First-principles data

At the r2SCAN level, LaTa2NbN6 (P21/c) shows a unit cell volume (80 atoms) of 1046 Å³ and a volume per atom of 13.07 Å³.

At the r2SCAN level, SrYGaTe4 (P2/c) shows a unit cell volume (Z = 2) of 496.9 Å³.

According to LAK, Hf2S (P63/mmc) has a unit cell volume of 119.1 Å³ and a number of formula units Z of 2.

At the WC level, Ta2O5 (Cmmm) shows a unit cell volume of 192.9 Å³ and a number of formula units Z of 2.

According to r2SCAN, Co3Ni12Pt (P4/mmm) has a unit cell volume (16 atoms) of 175.4 Å³.

According to PBEsol, ZrNb5N6 (R32) has a unit cell volume (hexagonal axes) of 382.5 Å³ and a number of formula units Z of 3.

According to r2SCAN, tetragonal CrB (I41/amd) has a unit cell volume (16 atoms) of 131.8 Å³.

At the PET-OMAD-S (machine-learned potential) level, Ti5In11 (P4mm) shows a unit cell volume of 319.4 Å³ and a number of formula units Z of 1.

At the r2SCAN level, YPtAl4Ge2 (R-3m) shows a unit cell volume (hexagonal axes) of 467.0 Å³ and a number of atoms in the cell of 24.

At the PBEsol level, W2Mo13 (P-1) shows a unit cell volume of 230.6 Å³ and a number of atoms in the cell of 15.

At the BEEF-vdW level, ScPtRhIn (F-43m) shows a unit cell volume of 281.4 Å³ and a number of formula units Z of 4.

At the r2SCAN+rVV10 level, PdIn2Se4 (P-1) shows a unit cell volume (7 atoms) of 164.1 Å³.